[rVV10] CdSn3O4 (P4mm, #99): cell volume (Z = 1) = 148.9 Å³
[r²SCAN+SOC] TiNaKF6 (P312, #149): cell volume (9 atoms) = 147.5 Å³, volume per atom = 16.39 Å³
[r²SCAN+rVV10] ZnP2 (I4122): cell volume = 220.1 Å³, number of formula units Z = 4, volume per atom = 18.34 Å³
[PET-OMat-S (machine-learned potential)] Ni2Co3Ba (P6/mmm, #191): cell volume (Z = 1) = 92.92 Å³
[GGA-PBEsol] Au2HgInSn (P-6m2): cell volume (Z = 2) = 228.2 Å³, volume per atom = 22.82 Å³
[r²SCAN] Rh2Mg3H12 (R3, #146): cell volume (hexagonal axes) = 437.6 Å³, number of formula units Z = 3
[r²SCAN+SOC] BaAgGe3 (I4mm): cell volume (Z = 2) = 230.3 Å³, volume per atom = 23.03 Å³
[GGA-PBEsol] B2 MgLa: cell volume = 59.76 Å³, number of atoms in the cell = 2, volume per atom = 29.88 Å³
[r²SCAN] InNaSiS4 (Cmcm, #63): cell volume = 661.1 Å³, number of atoms in the cell = 28
[PET-OMat-S (machine-learned potential)] K2NiF4-type dicalcium silicate (I4/mmm, #139): cell volume = 152.6 Å³, number of atoms in the cell = 14, volume per atom = 10.90 Å³
[GGA-PBEsol] delafossite copper indium oxide (R-3m, #166): cell volume (hexagonal axes) = 164.2 Å³, number of formula units Z = 3
[vdW-DF3-opt2] CsIO3 (R3m): cell volume (hexagonal axes, 15 atoms) = 296.2 Å³, volume per atom = 19.74 Å³
[GGA-PBEsol] PdRuAs (F-43m, #216): cell volume = 186.5 Å³, number of atoms in the cell = 12, volume per atom = 15.54 Å³
[MS2] vanadium(III) oxychloride (VOCl) (Pmmn, #59): cell volume (6 atoms) = 105.5 Å³, volume per atom = 17.58 Å³
[r²SCAN] GdBiO3 (R-3): cell volume (hexagonal axes) = 476.7 Å³, number of formula units Z = 6
[MACE-MPA-0 (machine-learned potential)] Mg2Be2STe3 (P-4m2, #115): cell volume = 205.1 Å³, number of formula units Z = 1